First-principles data

We ran PET-MAD-S 1.6 (machine-learned potential) on AsBeLi [P4/nmm] and found that its volume of the conventional unit cell (Z = 2) is 86.07 Å³ and its volume per atom is 14.34 Å³.

We ran r2SCAN on Cd2Hg2STe3 [P1] and found that its unit cell volume is 262.1 Å³ and its number of atoms in the cell is 8.